{"compound": "PbO2", "space_group": "I41/amd", "system": "+1% biaxial strain in the (100) plane", "experimental value": "unstrained PbO2 (β, P42/mnm): optical gap = 1.7 eV", "method": "HSE06", "computed VBM–CBM gap [eV]": 0.63}
{"compound": "Pd5Zr", "space_group": "Cmmm, #65", "method": "HSE06", "remark": "without LO-TO splitting", "ω_max(Γ) [cm⁻¹]": 201}